Simulation summary

* YCI [C2/m]: DFT-LDA unit-cell volume 277.5 Å³, number of formula units Z 4
* chalcopyrite AgInSe2 [I-42d]: DFT (PBE) unit cell volume 463.0 Å³, number of formula units Z 4
* KNaTeBr6 [P312]: r2SCAN meta-GGA cell volume V (9 atoms) 329.4 Å³
* SrSiF6 [R-3m]: r2SCAN meta-GGA unit cell volume (hexagonal axes, Z = 3) 279.4 Å³
* Cu2CdSnO4 [P-3m1]: PET-OMat-S+D3(BJ) (machine-learned potential) cell volume V 103.4 Å³, number of formula units Z 1
* CaGa2I4 [C2/m]: r2SCAN+rVV10 cell volume V (14 atoms) 500.1 Å³
* PbZnSSe [Amm2]: rev-vdW-DF2 unit cell volume 189.1 Å³, number of formula units Z 2
* SnPtS3Te [Pm]: vdW-DF2 cell volume (6 atoms) 155.6 Å³, volume per atom 25.94 Å³
* In2S2Te [R3m]: rev-vdW-DF2 unit cell volume (hexagonal axes) 379.1 Å³, number of atoms in the cell 15
* CoAgSn2 intermetallic [Pmn2_1]: DFT (PBEsol) conventional cell volume 150.8 Å³, number of formula units Z 2, volume per atom 18.85 Å³
* barium palladium germanide BaPdGe2 [Cmcm]: r2SCAN+rVV10 unit cell volume 371.0 Å³, number of atoms in the cell 16
* palladium germanide Pd8Ge [I4/mmm]: mBEEF volume of the conventional unit cell (18 atoms) 262.2 Å³, volume per atom 14.57 Å³
* ordered GaSe0.75S0.25 [P3m1]: PBE+D3(BJ) conventional cell volume 190.3 Å³, number of atoms in the cell 8
* CaGa2Al intermetallic [I4_1/amd]: r2SCAN+rVV10 cell volume V (Z = 8) 654.1 Å³
* Ag3Al5 intermetallic [P4/mmm]: DFT (PBEsol) unit cell volume (8 atoms) 130.1 Å³
* BaHfO2S [P4/mmm]: DFT (PBEsol) volume of the unit cell 89.34 Å³, number of formula units Z 1, volume per atom 17.87 Å³